Simulation summary

formula, space group, system, theory, surface EA [eV]
ordered Cs1.5Na0.5MoO4, P-3m1, "(01-11) facet, outermost layer half a plane of Cs, subsurface O, from the bulk band edges", r2SCAN, 0.38